Simulation summary

| crystal | symmetry | functional | remark | energy of mixing from Ag3Ga2AlSe6 and Ag3Ga2AlS6 in the I-4 structure [meV/atom] |
|---|---|---|---|---|
| Ag6Ga4Al2Se5S7 | P1 | DFT-HSE06 | doubtful: it includes the strain energy of another functional's geometry | 7.780 |